Calculated properties

With r2SCAN, we obtain for Ni5Co3 in P2/m, no. 10 a nearest neighbours (Co–Co) of 2.44 Å and a nearest neighbours (Ni–Ni) of 2.44 Å.
With r²SCAN+rVV10, we obtain for SrHfTe3 in Pnma a nearest neighbours (Hf–Te) of 2.80 Å and a nearest neighbours (Sr–Te) of 3.40 Å.
With r2SCAN, we obtain for PtRuNiTi in Pmmm, no. 47 a nearest neighbours (Ni–Pt) of 2.62 Å and a nearest neighbours (Ti–Ru) of 2.62 Å.
Calculations on CoY5Te4 in I4/m, no. 87 with r²SCAN+rVV10 yield a nearest neighbours (Y–Co) of 2.58 Å and a nearest neighbours (Y–Te) of 3.09 Å.
Calculations on L12 Ni3Pd in Pm-3m with r2SCAN yield a nearest neighbours (Ni–Ni) of 2.55 Å and a nearest neighbours (Ni–Pd) of 2.55 Å.
With r2SCAN, we obtain for Ru2CaGeSi in I4mm, no. 107 a nearest neighbours (Ru–Si) of 2.35 Å, a nearest neighbours (Ru–Ge) of 2.44 Å and a nearest neighbours (Ca–Ru) of 3.20 Å.
With r2SCAN, we obtain for Sc6IrAl5 in Cmmm a nearest neighbours (Sc–Ir) of 2.82 Å and a nearest neighbours (Sc–Al) of 2.86 Å.
Calculations on Al3PtMgCa2Ge2 in Amm2, no. 38 with r2SCAN yield a nearest neighbours (Pt–Al) of 2.62 Å, a nearest neighbours (Al–Ge) of 2.64 Å, a nearest neighbours (Mg–Pt) of 2.72 Å and a nearest neighbours (Ca–Ge) of 2.97 Å.